Calculated properties

Within r2SCAN+D3(BJ)-ATM, ZrTiNb2N4 (space group P3m1) is found to have a unit cell volume (8 atoms) of 85.10 Å³ and a volume per atom of 10.64 Å³. V₆Mo₅In (space group Immm, no. 71) was studied in SevenNet-l3i5 (machine-learned potential), where its unit cell volume (Z = 2) equals 359.4 Å³. Within rigid-ion Morse (force field), SrAl₂TiO₆ (space group I-42m, no. 121) (remark: doubtful: it relaxed to a cell whose proportions differ from the given one's by over 8%) is found to have a unit cell volume of 211.0 Å³ and a number of formula units Z of 2. Tl2NpO4 (space group I4/mmm) was studied in DFT-r2SCAN, where its unit cell volume equals 260.7 Å³ and its number of formula units Z equals 2. Within vdW-DF2, δ-NbN is found to have a unit cell volume (Z = 4) of 92.40 Å³ and a volume per atom of 11.55 Å³. TiAuB (space group P-3m1, no. 164) was studied in DFT-PBE, where its unit cell volume equals 79.38 Å³ and its number of atoms in the cell equals 6. Ca₂Cu₂ZrS₅ (space group C2/m, no. 12) was studied in DFT-r2SCAN, where its unit cell volume equals 387.8 Å³ and its number of atoms in the cell equals 20. SrMg₂Pt₂ (space group I4/mmm, no. 139) was studied in DFT-r2SCAN, where its unit cell volume equals 215.8 Å³ and its number of atoms in the cell equals 10. Within DFT-PBEsol, Sc₂HfPd₃Ge₃ (space group Amm2, no. 38) is found to have a unit cell volume of 299.5 Å³ and a number of atoms in the cell of 18. Na₄Ca(CN₂)₃ (space group Im-3m, no. 229) was studied in DFT-r2SCAN, where its unit cell volume equals 371.3 Å³ and its number of formula units Z equals 2. Sn₆Se₃S₂ (space group C2/m, no. 12) was studied in DFT-r2SCAN, where its unit cell volume (Z = 2) equals 583.9 Å³. Within DFT-PBE, CaZrIr₆Si₄ (space group P6/mmm, no. 191) is found to have a unit cell volume (12 atoms) of 194.4 Å³.